Calculated properties

Compound  Space group  Functional  Result
ZrTiPt<sub>2</sub>Si<sub>2</sub>  R3m  r2SCAN meta-GGA  unit cell volume (hexagonal axes) 322.7 Å³; number of atoms in the cell 18
Ge<sub>2</sub>STe  I-42d  PET-OMAD-S (machine-learned potential)  unit cell volume 391.9 Å³; number of formula units Z 4; volume per atom 24.49 Å³
TaAu<sub>2</sub>  Immm  r2SCAN meta-GGA  unit cell volume 102.8 Å³; number of atoms in the cell 6
NiAl<sub>5</sub>  P-3m1  DFT-LDA  unit cell volume 87.29 Å³; number of atoms in the cell 6
Sr<sub>2</sub>CaGaO  P4/mmm  r2SCAN+rVV10  unit cell volume (5 atoms) 124.4 Å³
VNi3Se4  Imm2  PET-OMat-S (machine-learned potential)  unit cell volume 625.9 Å³; number of atoms in the cell 32
Ti<sub>2</sub>ZnSn  I4/mmm  DFT-LDA  unit cell volume 128.9 Å³; number of formula units Z 2
Hg<sub>2</sub>PbP<sub>2</sub>  Cmcm  DFT (PBE)  unit cell volume 474.8 Å³; number of formula units Z 4
CaRh<sub>2</sub>GaSi  I4mm  AM05  unit cell volume (Z = 2) 170.6 Å³; volume per atom 17.05 Å³
BaZn<sub>2</sub>O<sub>3</sub>  Cmmm  PET-OMat-S (machine-learned potential)  unit cell volume 197.7 Å³; number of formula units Z 2
AgBiSF<sub>2</sub>  Cmcm  r2SCAN meta-GGA  unit cell volume (20 atoms) 394.2 Å³
AlZrSe  P4/nmm  DFT (PBEsol)  unit cell volume (Z = 2) 120.5 Å³
HfNbAlC  P-3m1  r2SCAN meta-GGA  unit cell volume 124.2 Å³; number of formula units Z 2
MoTeO<sub>6</sub>  R-3  r2SCAN meta-GGA  unit cell volume (hexagonal axes) 289.7 Å³; number of atoms in the cell 24; volume per atom 12.07 Å³
CsRbH<sub>2</sub>Br<sub>4</sub>  C2/m  r2SCAN+rVV10  unit cell volume (16 atoms) 559.8 Å³
Y<sub>2</sub>Co<sub>3</sub>Al<sub>9</sub>  Cmcm  r2SCAN meta-GGA  unit cell volume (56 atoms) 868.6 Å³
Y<sub>3</sub>LuCu<sub>4</sub>C<sub>4</sub>  I-42m  r2SCAN+SOC  unit cell volume 372.6 Å³; number of formula units Z 2; volume per atom 15.53 Å³
Sc3Ni3GaSi2  P-62m  r2SCAN meta-GGA  unit cell volume 134.4 Å³; number of atoms in the cell 9; volume per atom 14.93 Å³
BaSBr  Immm  PET-OMAD-S+D3(BJ) (machine-learned potential)  unit cell volume (Z = 4) 389.4 Å³
CsCrCu3As2  Pnma  r2SCAN+rVV10  unit cell volume 551.0 Å³; number of formula units Z 4
Sr<sub>3</sub>NiZn<sub>2</sub>  Pnma  r2SCAN+rVV10  unit cell volume 703.7 Å³; number of formula units Z 4; volume per atom 29.32 Å³
ZrIr  Cmcm  DFT (PBEsol)  unit cell volume (Z = 8) 286.5 Å³
In<sub>2</sub>SnTe<sub>5</sub>  P1  optPBE-vdW  unit cell volume (8 atoms) 322.1 Å³; volume per atom 40.27 Å³
CaZnGa<sub>3</sub>  I-4m2  MS2  unit cell volume 187.4 Å³; number of atoms in the cell 10